Simulation summary

- Sr4PbSe5 (I4/m): r²SCAN+rVV10 m* of holes parallel to the (001) plane 13 m₀, effective hole mass along the crystallographic c axis 0.14 m₀
- monoclinic Ca2Ru3O8 (C2/m): r²SCAN B/G 2.86, longitudinal sound velocity 6.24 km s⁻¹, transverse acoustic velocity 3.05 km s⁻¹, average acoustic velocity 3.42 km s⁻¹, characteristic Debye temperature Θ 436 K, lower limit of lattice thermal conductivity 1.3 W/(m·K)
- tetragonal ScIr2NiB (P4/mmm): SevenNet-0 (machine-learned potential) frequency of the lowest Γ-point optical mode (negative values denote imaginary frequencies) -72.27 cm-1
- trigonal NbMoSi3C5 (P3m1): PBEsol ρ 4.831 g/cm³, mean NN distance 1.927 Å, cell length a 3.130 Å, c-axis length 13.50 Å, average distance from the Mo site to its 4 nearest neighbors 2.006 Å
- Mg3Y2 (P4/mmm): HSEsol near-Fermi-level density of states (DOS, window half-width ≈ 0.2 eV) 0.628 states/eV per atom
- a-Ge0.46Se0.31Ga0.12Sb0.11: r²SCAN+rVV10 (remark: a learned potential made the glass; this method failed its lab check; its conductivities tend to be low) κAF at 600 K 0.234 W/(m·K)
- LiMnAsO4 (Pnma): r²SCAN+U band gap pressure coefficient -26.7 meV/GPa, theoretical band gap volume deformation potential 2.21 eV, theoretical direct band gap deformation potential ∂Eg,dir/∂ln V 2.41 eV, logarithmic derivative of the magnetic moment with respect to volume 0.05, bulk modulus (K) 83.0 GPa
- rhombohedral Ba2ScBiO6 (R-3): WC me* 0.55 m₀